## La3Rh2Pt2Ge4 [Immm]
r2SCAN results
DOS(EF) (with SOC): 0.53 per eV per atom

## orthorhombic La3Co2Sn7 [Cmmm, No. 65]
r2SCAN results
DOS(EF) (with SOC): 0.59 per eV per atom